Computed values

- Fe$_2$Si in P$\bar{6}$2m: TM total magnetic moment per formula unit 3.94 μB
- Al$_5$V$_2$Ge$_5$ in Cmcm: DFT (PBE) total magnetic moment per formula unit 0.00 μB
- Zr$_8$Ba$_7$O$_{24}$ in Pm$\bar{3}$m: r2SCAN meta-GGA (remark: the magnetic order is undecided) total magnetic moment per formula unit 2.00 μB
- WMnZn$_2$O$_6$ in R3: r²SCAN+U total magnetic moment per formula unit 0.00 μB
- AuTlO$_2$ in R$\bar{3}$m: r2SCAN meta-GGA total magnetic moment per formula unit 0.00 μB
- Pd3SnO5 in Cmmm: r²SCAN+rVV10 total magnetic moment per formula unit 0.00 μB
- TlGd$_3$N in Pm$\bar{3}$m: r2SCAN meta-GGA total magnetic moment per formula unit 21.9 μB
- Sc$_2$FeMnO$_6$ in Ibca: r²SCAN+U total magnetic moment per formula unit 0.00 μB
- RhMn$_2$Ti in P4/mmm: r2SCAN meta-GGA (remark: the magnetic order is undecided) total magnetic moment per formula unit 2.2 μB
- SrCoAl4 in Pmma: revTPSS total magnetic moment per formula unit 0.00 μB
- Bi$_5$Sr$_8$I in I$\bar{4}$: r²SCAN+rVV10 total magnetic moment per formula unit 0.00 μB
- Be$_2$GeSiAs$_4$ in I$\bar{4}$: HSE06 hybrid DFT total magnetic moment per formula unit 0.00 μB
- Zr5As2Te4 in R-3m: r²SCAN+D4 total magnetic moment per formula unit 0.00 μB
- Sc$_4$CsSe$_4$S$_2$ in P2/m: r2SCAN meta-GGA total magnetic moment per formula unit 0.00 μB
- HgF$_3$ in Ibam: r²SCAN+U total magnetic moment per formula unit 0.00 μB
- HfPtSi in P-62m: r2SCAN meta-GGA total magnetic moment per formula unit 0.00 μB
- VLa$_2$Ge$_6$ in C2/m: DFT (PBE) (remark: another spin order may be lower) total magnetic moment per formula unit 1.30 μB
- SnMn$_3$ in I4/mmm: rSCAN (remark: another spin order may be lower) total magnetic moment per formula unit 1.12 μB
- RhSbSe in Pca2$_1$: r2SCAN meta-GGA total magnetic moment per formula unit 0.00 μB
- Ni$_2$MgO$_4$ in I4$_1$/a: r2SCAN meta-GGA total magnetic moment per formula unit 2.00 μB
- Co$_5$NiGe$_3$ in P6$_3$/mcm: r2SCAN meta-GGA (remark: another spin order may be lower) total magnetic moment per formula unit 2.66 μB
- MnIrCaSi$_2$ in I$\bar{4}$m2: HSE06 hybrid DFT total magnetic moment per formula unit 3.13 μB
- Zr$_{36}$SiO$_{36}$ in Cm: DFT (PBEsol) total magnetic moment per formula unit 0.00 μB
- Na$_4$SiO$_4$ in I4$_1$/a: r2SCAN meta-GGA total magnetic moment per formula unit 0.00 μB
- CoBeB in P-62m: r2SCAN meta-GGA (remark: the magnetic order is undecided) total magnetic moment per formula unit 0.19 μB
- TaGaRa$_2$O$_6$ in Fm$\bar{3}$m: r2SCAN meta-GGA total magnetic moment per formula unit 0.00 μB
- hexagonal Ge$_2$Sb$_2$Te$_5$: r²SCAN+rVV10 total magnetic moment per formula unit 0.00 μB
- GaLiS$_2$ in Pmc2$_1$: vdW-DF3-opt2 total magnetic moment per formula unit 0.00 μB
- V$_3$C$_2$ in Fddd: r2SCAN meta-GGA total magnetic moment per formula unit 0.00 μB
- FeAlO3 in R-3: DFT (PBEsol) total magnetic moment per formula unit 0.00 μB
- Mn$_2$HgCdS$_4$ in I$\bar{4}$2m: DFT (PBEsol) (remark: another spin order may be lower) total magnetic moment per formula unit 10.00 μB
- Mn2CrO6 in P42/mnm: r²SCAN+U total magnetic moment per formula unit 0.00 μB